Simulation summary

CaAuZn2Pb [I4mm] / PBEsol / N(E) within ~0.2 eV of E_F 0.416 states/eV per atom / G_VRH 13.66 GPa / polycrystalline Young's modulus (Hill) 37.90 GPa / elastic modulus C11 62.94 GPa / elastic modulus C12 57.87 GPa / elastic modulus C13 43.80 GPa
Pt2SeS [P42/mcm] / r2SCAN+rVV10 / bulk modulus 135 GPa
TiIrZn [Cmcm] / r2SCAN / average Bader volume of Ti 9.8 Å³ / average Bader volume of Ir 23.0 Å³ / average Bader volume of Zn 12.4 Å³
SrIrO3 [P-1] / r2SCAN / per-atom electron population of the occupied Ir(5d) states 6.7 / centroid of the occupied Ir 5d PDOS (E_F = 0) -3.84 eV / per-atom electron population of the occupied O(2p) states 5.0 / centroid of the occupied O 2p PDOS (E_F = 0) -4.37 eV
Ba3ZrRuO7(101) [I4mm], outermost layer half a layer of Ba, subsurface O, Ba and O / r2SCAN / E_vac − E_F 1.58 eV
Pd3P2S8 [P-3m1], V on Pd's site, in the growth that favours it most / r2SCAN+rVV10 with HSE06 band edges / formation energy at the VBM for charge state +3 1.01 eV / formation energy at the VBM for charge state +2 0.13 eV / formation energy at the VBM for charge state +1 0.11 eV / formation energy at the VBM for charge state 0 1.58 eV / formation energy at the VBM for charge state -1 3.97 eV
Cs2Bi2O5 [P1] / PBEsol / total (electronic + ionic) dielectric constant 13.3
Mn2Ni8Ga3Al2Si [R3m] / Meep, on r2SCAN / dense-line contrast of the mask 96.0 % / two-pitch best-focus delta of the mask 5.8 nm